formula  space group  method  remark  result
forsterite (Mg2SiO4)  -  r2SCAN+rVV10  -  cell volume 286.7 Å³; number of formula units Z 4
Hf2N  #136  PBEsol  -  cell volume (Z = 2) 90.07 Å³
Cs2MnFeH6  #139  r2SCAN  -  cell volume (20 atoms) 293.8 Å³
ZrTiO4  I-4m2  SCAN  -  cell volume (12 atoms) 154.4 Å³
FeCo4Al  #156  r2SCAN  -  cell volume 68.22 Å³; number of formula units Z 1; volume per atom 11.37 Å³
GeMo2Si3N8  #156  r2SCAN  -  cell volume 149.5 Å³; number of atoms in the cell 14
In5PAs4  #119  PET-MAD-S 1.6 (machine-learned potential)  -  cell volume 557.2 Å³; number of atoms in the cell 20
RhB2  #59  LDA  -  cell volume 53.68 Å³; number of formula units Z 2
La4AsSe7  #115  r2SCAN  -  cell volume (Z = 1) 309.6 Å³; volume per atom 25.80 Å³
SrBiS2F  #129  PBEsol+D3(BJ)  -  cell volume 218.8 Å³; number of formula units Z 2
CuNiTe2O8  P21/c  r2SCAN  -  cell volume 264.5 Å³; number of atoms in the cell 24
HfZrCo2Cd  #5  PET-OMat-S (machine-learned potential)  -  cell volume 169.3 Å³; number of atoms in the cell 10
Zn6Te4SSe  #115  PET-OMAD-S (machine-learned potential)  -  cell volume (Z = 1) 305.6 Å³; volume per atom 25.47 Å³
BaLa2ThSe6  #26  r2SCAN+rVV10  -  cell volume 583.8 Å³; number of formula units Z 2
PuSi  #225  HISS  not the ground state  cell volume 208.6 Å³; number of atoms in the cell 8; volume per atom 26.07 Å³
YCr4As2  #58  PBE  -  cell volume 209.3 Å³; number of formula units Z 2